First-principles data

We ran PET-OMAD-S (machine-learned potential) on LiGaAl intermetallic [P63/mmc, no. 194] and found that its volume per atom is 16 Å³ per atom.